Computed values

compound & space group & theory & result \\
\hline
Sr$_8$Co$_8$O$_{23}$ & Fmm2 & r2SCAN+U & energy above hull 57 meV/atom; states at Fermi level 0.09 per eV per atom; unenhanced Sommerfeld coefficient 8.2 mJ/(mol K²); density 5.61 g/cm³ \\
Zr$_6$PtGa & Pm-3 & r²SCAN & energy above hull 42 meV/atom; cohesive energy 5.80 eV/atom; states at Fermi level 1.13 per eV per atom; unenhanced Sommerfeld coefficient 21.20 mJ/(mol K²); density 8.27 g/cm³; formation energy with spin-orbit coupling -0.474 eV/atom \\